Calculations on SnCd4CsAs2 [P4/mmm, no. 123] with r2SCAN yield a conventional cell volume of 231.0 Å³ and a number of formula units Z of 1.
Calculations on tungsten disulfide (WS2) [R3m, no. 160] with PBE+D3(BJ) yield a conventional cell volume (hexagonal axes) of 156.1 Å³ and a number of atoms in the cell of 9.
Calculations on ordered In0.25Ga0.75Sb [Pmm2, no. 25] with PBE yield a conventional cell volume (8 atoms) of 251.4 Å³ and a volume per atom of 31.42 Å³.
Calculations on InHgO2 [P63/mmc, no. 194] with PBE yield a conventional cell volume of 133.2 Å³, a number of atoms in the cell of 8 and a volume per atom of 16.65 Å³.
Calculations on Ag3CrTe4 [P-43m, no. 215] with PBEsol yield a conventional cell volume (Z = 1) of 252.3 Å³ and a volume per atom of 31.54 Å³.
With r2SCAN+U, we obtain for Cu3Mn(PO4)4 [Pm] a conventional cell volume (24 atoms) of 301.7 Å³ and a volume per atom of 12.57 Å³.
With LDA, we obtain for GaIn2N3 [P3m1, no. 156] a conventional cell volume (Z = 2) of 165.0 Å³ and a volume per atom of 13.75 Å³.
Calculations on ReCr3 [Pm-3n, no. 223] with PBE yield a conventional cell volume (8 atoms) of 101.4 Å³.